First-principles data

Task: estimate the r²SCAN result for NaPdAlF₆ [P3̄1c, no. 163].
Answer: net spin moment 0.22 μ_B/atom

Task: estimate the r²SCAN result for the 119Sn Mössbauer spectrum of SrPt₂SnSb [P2₁/m, no. 11].
Answer: chemical isomer shift of tin relative to SnO₂ or CaSnO₃ 1.69 mm/s, nuclear quadrupole splitting of Sn 0.82 mm/s, electric field gradient Vzz at Sn -9.85 ×10²¹ V/m² and EFG asymmetry parameter η at the Sn site 0.18

Q: What does r²SCAN give for TaSb₃O₈ [Pc, no. 7]?
A: The B/G is 1.30, the longitudinal elastic wave velocity (vl) is 5.13 km s⁻¹, the transverse speed of sound is 3.16 km s⁻¹, the Debye sound velocity vD is 3.49 km s⁻¹, the Debye temperature TD is 438 K and the minimum lattice thermal conductivity is 1.1 W m⁻¹ K⁻¹.

Task: estimate the r²SCAN result for WO₂(SeO₃) [Cc, no. 9].
Answer: C11 66.6 GPa, C12 19.4 GPa, C13 49.5 GPa, C22 68.7 GPa, C23 14.0 GPa and C33 212 GPa

Task: estimate the HSE06 with spin–orbit coupling result for Y₄N₂Te₂Se [C2/m, no. 12].
Answer: 600 K thermoelectric power (TEP) without doping 273 μV K⁻¹ and 900 K thermoelectric power (TEP) without doping 182 μV K⁻¹

Task: estimate the r²SCAN result for Sr₂Zn₃InGa₄ [P4̄m2, no. 115].
Answer: R(450 nm) 56 %, R(550 nm) 57 %, R(633 nm) 53 % and R(650 nm) 54 %

Task: estimate the r²SCAN+rVV10 result for BiGaTe [Cm].
Answer: n(Bi 6s) per atom summed over filled states 1.8, occupied Bi 6s band center relative to the valence band maximum -10.20 eV, n(Bi 6p) per atom summed over filled states 3.1, occupied Bi 6p band center relative to the valence band maximum -1.83 eV, n(Ga 4s) per atom summed over filled states 1.2 and occupied Ga 4s band center relative to the valence band maximum -6.29 eV

Q: What does r²SCAN give for K3BiF6 [P21/c]?
A: The energy above the convex hull is 18 meV/atom, the cohesion energy is 3.85 eV/atom, the density is 3.80 g cm⁻³ and the DFT+SOC formation energy is -2.783 eV/atom.

Task: estimate the r²SCAN result for Mg2Pd3Ga2 [C2/m].
Answer: DOS at EF 0.28 per eV per atom

Task: estimate the PBEsol result for LiMoCl₆ [R3̄, no. 148].
Answer: net spin moment 0.12 μ_B/atom

Q: What does r²SCAN give for KEu(SO4)F [P-1]?
A: The energy above the convex hull is 68 meV/atom, the cohesion energy is 4.78 eV/atom and the density is 4.18 g cm⁻³.

Task: estimate the r²SCAN+rVV10 result for CoBr2 [Pnnm].
Answer: B0 46 GPa
In the lab, CoBr2 (P-3m1) shows a bulk modulus of 24.9 GPa.